1. LaHSe (P-6m2), carriers: holes: a thermal average over PBEsol's bands (fitted to HSE06's, with spin-orbit coupling) holes' conductivity mass on HSE06's bands 0.406 mₑ